Computed values

At the HSE level, Sr on Zr's site next to interstitial H in monoclinic ZrO2 in P21/c shows a M_tot (q = -1) of 0 μB and a M_tot (q = -3) of 0 μB.